Calculated properties

Formula, Space group, Case, Method, Remark, Result
indium niobate (InNbO4), P2/c, absolute temperature 300 K, r2SCAN, -, phononic part of the thermal conductivity 9.8 W/(m K); κL (isotopically pure) 9.8 W/(m K); lattice thermal conductivity at a grain size of 100 nm 6.3 W/(m K); thermal diffusivity of the lattice 3.7 mm²/s; isochoric heat capacity per unit volume 2.61 MJ/(m³ K); mode-heat-capacity-weighted average anharmonic linewidth as a percentage of frequency 1.7
non-crystalline O71.43Ta28.57, -, substitutional Si on the O site, HSE06, this method failed its lab check; a learned potential made the glass, site-to-site standard deviation of the ε(+2/+1) transition level relative to the valence band maximum 0.12 eV; site-to-site standard deviation of the ε(+1/0) transition level relative to the valence band maximum 0.34 eV; site-to-site standard deviation of the ε(0/-1) transition level relative to the valence band maximum 0.20 eV; site-to-site standard deviation of the ε(-1/-2) transition level relative to the valence band maximum 0.24 eV; site-to-site standard deviation of the ε(+2/0) transition level relative to the valence band maximum 0.18 eV; site-to-site standard deviation of the ε(0/-2) transition level relative to the valence band maximum 0.13 eV